derived from r2SCAN and from the RPA on formation and cohesion (on r2SCAN's orbitals) run on MgAl2O4 spinel in Fd-3m finished: disagreement between the RPA's formation energy and the functional's = 0.11 eV per atom